the study of a defect (r2SCAN, against HSE06's band edges, with one trapped carrier's self-interaction removed) predicts that aluminum in an interstitial position (Al_{i}) in triclinic Ta3Bi7O18 (space group P1) has a defect formation energy (DFE) with E_F at the center of the band gap, under defect-favoring growth conditions of 1.03 eV and an interstitial formation energy at mid-gap (elemental reference) of -4.09 eV.
the study of a defect (r2SCAN, against HSE06's band edges) gives carbon in an interstitial position (C_{i}) in cubic Ga5Sc3O12 (space group Ia-3d) a defect formation energy (DFE) with E_F at the center of the band gap, under defect-favoring growth conditions of 4.39 eV.